Simulation summary

Q: What does r²SCAN+rVV10 give for Zr₂NaAsTe₂ in R-3m?
A: The nearest neighbours (Zr–As) is 2.70 Å, the nearest neighbours (Zr–Te) is 2.96 Å and the nearest neighbours (Na–Te) is 3.15 Å.

Q: What does r²SCAN+rVV10 give for CaPb2SnSe4 in P2/m?
A: The nearest neighbours (Ca–Se) is 2.97 Å, the nearest neighbours (Sn–Se) is 2.99 Å and the nearest neighbours (Pb–Se) is 3.06 Å.